First-principles data

| crystal | space group | case | method | remark | result |
|---|---|---|---|---|---|
| amorphous GeO$_2$-SiO$_2$-ZnO-TiO$_2$ (molar ratio 73:11:10:6) | - | - | r2SCAN with HSE06's shift | a learned potential made the glass | calculated Tauc gap 4.695 eV; refractive index n at λ = 633 nm 1.693 |
| Pb$_2$Ge$_2$PAs$_3$ | C2, No. 5 | same cell size and shape as Cd$_2$Ge$_2$PAs$_3$ | PET-OMAD-S (machine-learned potential) | - | lowest zone-centre optic mode frequency (negative when imaginary) 28.12 cm^-1 |
| MgGeAs2 | I-42d | - | r²SCAN | - | explicit (electron-phonon) part of the temperature derivative of the energy gap at 300 K -0.37 meV/K; explicit (electron-phonon) part of the zero-point shift of E$_g$ -45 meV; fixed-lattice el-ph ΔE$_g$(300 K) including ZPR -127 meV |
| ordered In$_{0.875}$Al$_{0.125}$P | F$\bar{4}$3m, No. 216 | electrons | r2SCAN with spin–orbit coupling | - | (S²σ/τ)_max at T = 300 K subject to abs(S) ≥ 100 μV/K 1.3 ×10¹⁰ W/(m K² s); (S²σ/τ)_max at T = 600 K subject to abs(S) ≥ 100 μV/K 3.4 ×10¹⁰ W/(m K² s) |